DFT results

r2SCAN with spin-orbit coupling in second variation run on Ca5Y3Mn3Ti5O24 [P1] (remark: hardly tested for such a crystal) finished: magnetocrystalline anisotropy constant K (r2SCAN) = 0.22 MJ/m³, r2SCAN MAE per magnetic atom = 0.208 meV, r2SCAN orbital moment on the atom with the largest magnetic moment = -0.020 μB